Q: What does DFT (r2SCAN) give for Heusler GaNbNi2 (space group #225)?
A: The mean atomic volume is 13.1 Å^3/atom.

Q: What does DFT (PBEsol) give for Al3W3Nb2TaTi3 (space group #44) (+2% biaxial strain in the (001) plane)?
A: The lowest optical-branch frequency at the BZ center (negative for an imaginary mode) is 67.17 cm-1.

Task: estimate the hybrid DFT (HSE06) result for a Ni-on-Cu substitution in AlCuS2 (space group #115).
Answer: ε(+/0) − Ev 0.51 eV, donor ionization energy (+/0) 2.25 eV, acceptor ionization energy (0/-) 2.66 eV and Ec − ε(0/-) 0.09 eV

Task: estimate the HSE06 + SOC result for electrons as charge carriers in TlAs2O6 (space group #162).
Answer: maximum power factor per unit relaxation time (PF/τ) at room temperature 2.2 ×10¹⁰ W/(m K² s), maximum power factor per unit relaxation time (PF/τ) at 600 K 5.8 ×10¹⁰ W/(m K² s) and maximum power factor per unit relaxation time (PF/τ) at 900 K 9.8 ×10¹⁰ W/(m K² s)

Task: estimate the r2SCAN + SOC result for holes in NaAlO2 (space group Pna21).
Answer: maximum power factor per unit relaxation time (PF/τ) at room temperature 19 ×10¹⁰ W/(m K² s), maximum power factor per unit relaxation time (PF/τ) at 600 K 24 ×10¹⁰ W/(m K² s) and maximum power factor per unit relaxation time (PF/τ) at 900 K 24 ×10¹⁰ W/(m K² s)

Task: estimate the HSE06+D3 result for C10H14O4Pt (space group #2) (at 4 GPa).
Answer: CBM effective mass 2.01 m_0

Q: What does r2SCAN+U+rVV10 give for TcNiBr6 (space group #162)?
A: The average net Bader charge per Ni atom is 0.99 e, the average net Bader charge per Tc atom is 1.41 e and the average net Bader charge per Br atom is -0.40 e.

Q: What does vdW-DF-cx give for ordered Sc0.25In0.25Al0.5N (space group #115) (+2.4% biaxial strain in the (001) plane, other dimensions held)?
A: The energy difference ΔE with respect to the unstrained lattice is 14.89 meV atom⁻¹ and the average in-plane stress (tensile positive) is 7.389 GPa.

Task: estimate the DFT (r2SCAN) result for LiMoOsAl (space group F-43m) (+2.4% biaxial strain in the (001) plane, other dimensions held).
Answer: average nearest-neighbor distance 2.657 Å, minimum first-shell distance around Li 2.657 Å and maximum first-shell Li–neighbour separation r_max 2.657 Å

Q: What does hybrid DFT (HSE06) give for Cu3P4O14 (space group #2)?
A: The calculated band-gap energy is 1.83 eV.

Task: estimate the r2SCAN + SOC result for holes in Ag2Mo3Te3O16 (space group C2) (remark: The holes are so heavy that they may hop rather than move in bands, which the calculation assumes).
Answer: Seebeck coefficient S at room temperature and doping concentration 1e+18 cm⁻³ 686 uV/K, Seebeck coefficient S at room temperature and doping concentration 1e+19 cm⁻³ 487 uV/K, Seebeck coefficient S at room temperature and doping concentration 1e+20 cm⁻³ 290 uV/K and Seebeck coefficient S at room temperature and doping concentration 1e+21 cm⁻³ 102 uV/K

Task: estimate the DFT (r2SCAN) result for Rh4Mg3Lu (space group #166).
Answer: absorption cross section per particle volume (C_abs/V) for a small sphere immersed in water, 400 to 700 nm 23 μm²/μm³ and absorption cross section per particle volume (C_abs/V) for a small sphere immersed in water, 700 to 1350 nm 6.1 μm²/μm³

Q: What does r2SCAN+rVV10 give for C13H16Cl3NO7 (space group P-1)?
A: The calculated band-gap energy is 4.25 eV.

Q: What does DFT (PBEsol) give for NiPt4Fe5 (space group #47) (+2.4% biaxial strain in the (001) plane)?
A: The unit cell dimension a is 2.727 Å, the cell length b is 3.764 Å, the c is 13.05 Å, the D_calc is 13.86 g/cm³, the average nearest-neighbor distance is 2.566 Å and the minimum first-shell distance around Ni is 2.508 Å.

Task: estimate the r2SCAN+rVV10 result for β-PdCl2.
Answer: 4d-projected electron count per Pd site in the occupied bands 8.8, palladium 4d band centre (filled states only, valence band top at zero) -2.04 eV, 3p-projected electron count per Cl site in the occupied bands 5.3 and chlorine 3p band centre (filled states only, valence band top at zero) -3.10 eV

Task: estimate the r2SCAN+rVV10 and r2SCAN result for Se (space group #20).
Answer: elastic modulus c44 13.7 GPa, elastic modulus c55 3.1 GPa and elastic modulus c66 4.0 GPa

Q: What does DFT (r2SCAN) give for Hf2CTe (space group #194)?
A: The zz component of the Hf electric-field-gradient tensor in its principal axis system is 8.08 ×10²¹ V/m², the ηQ(Hf) is 0.00, the modulus of the hafnium nuclear quadrupole coupling e²Qq/h is 659 MHz, the highest zero-field quadrupole resonance frequency of the Hf nuclei is 141 MHz, the zz component of the C electric-field-gradient tensor in its principal axis system is 0.07 ×10²¹ V/m² and the ηQ(C) is 0.00.

Task: estimate the r2SCAN+U result for PdFeF6 (space group #15) (remark: the magnetic order is undecided).
Answer: magnetic moment per atom 0.00 μ_B/atom

Q: What does r2SCAN+rVV10 give for K3ScBr6 (space group P21/c)?
A: The convex hull distance ΔE_hull is 12 meV atom⁻¹, the E_coh per atom is 3.58 eV per atom and the D_calc is 3.23 g/cm³.

Task: estimate the DFT (r2SCAN) result for Sn7Au5 (space group #12).
Answer: 5d-projected electron count per Au site in the occupied bands 9.6, centre of gravity of the occupied Au 5d states with respect to the Fermi energy -5.14 eV, 5s-projected electron count per Sn site in the occupied bands 1.7, centre of gravity of the occupied Sn 5s states with respect to the Fermi energy -6.93 eV, 5p-projected electron count per Sn site in the occupied bands 2.5 and centre of gravity of the occupied Sn 5p states with respect to the Fermi energy -3.35 eV

Q: What does PET-MAD-S 1.6 (machine-learned potential) give for Ti2RhAl5 (space group Cmmm)?
A: The mean atomic volume is 15.0 Å^3/atom.

Task: estimate the r2SCAN+rVV10 result for MoSe4Cl (space group #2).
Answer: CBM effective mass 0.71 m_0

Task: estimate the r2SCAN+D3(BJ)-ATM result for the (10-10) InPdSr surface (space group #189) (6.5 Å film) (remark: doubtful).
Answer: DOS within ~0.2 eV of EF 0.391 states/eV per atom

Q: What does r2SCAN+rVV10 with HSE06 band edges give for a N-on-Se substitution in In2Se3 (space group #9) (site 4a at 0.14 0.27 0.9) (remark: further charges may be stable)?
A: The zero-phonon line for electron capture in charge state 0 is 1.10 eV, the dFC (electron capture, initial charge state 0) is 0.41 eV, the ⟨ħω⟩ (e⁻ capture, initial q = 0) is 22 meV, the S (Huang–Rhys, lower bound) for e⁻ capture at q = 0 is 18.9, the classical electron capture barrier for charge state 0 is 0.29 eV and the PL peak position for radiative electron capture by the 0 charge state is 0.69 eV.

Q: What does DFT (r2SCAN) give for ordered GaP0.2As0.6Sb0.2 (space group #44)?
A: The direction-averaged hole mass mh (harmonic mean) is 0.124 m_0, the GH is 45.79 GPa, the Young's modulus (Voigt–Reuss–Hill average) is 112.8 GPa, the ν_VRH is 0.232 and the calculated Vickers hardness (empirical relation) is 6.914 GPa.

Task: estimate the DFT (PBEsol) result for AlYLaAg (space group #216).
Answer: bulk elastic modulus 61 GPa

Q: What does DFT (r2SCAN) give for ordered Rb0.5K0.5BF4 (space group #166)?
A: The energy separation ΔE to the next valence band is 0.00 eV.

Task: estimate the DFT (r2SCAN) result for Pd6MgAs2 (space group #12).
Answer: average net Bader charge per Mg atom 1.62 e, average net Bader charge per Pd atom -0.29 e and average net Bader charge per As atom 0.05 e

Task: estimate the HSEsol result for Ni2CaMgP2 (space group #164).
Answer: DOS within ~0.2 eV of EF 0.287 states/eV per atom

Task: estimate the rev-vdW-DF2+SOC result for Pt2NiV (space group #123).
Answer: magnetic moment per atom 0.28 μ_B/atom

Q: What does MS-B86bl give for Sn3SeTe2 (space group #139) (+1% uniaxial strain along [001])?
A: The energy difference ΔE with respect to the unstrained lattice is 1.123 meV atom⁻¹ and the uniaxial stress (tension positive) is 1.165 GPa.

Q: What does hybrid DFT (HSE06) give for Al5Co6Si (space group #65)?
A: The calculated band-gap energy is 0.00 eV.